DFT-r2SCAN predicts that TaYPbO6 (P2_1/c) has a G of 60 GPa and an elastic modulus (E) of 157 GPa. DFT-r2SCAN predicts that Ru6Ti5Sc (Immm) has a G of 108 GPa, an elastic modulus (E) of 277 GPa, a Poisson ratio (ν) of 0.28, a theoretical density of 8.38 g/cm³, a bulk modulus (K) of 215 GPa and a universal anisotropy factor AU of 0.44. r2SCAN+rVV10 gives cubic K2SiF6 (Fm-3m) a G of 13 GPa and an elastic modulus (E) of 35 GPa.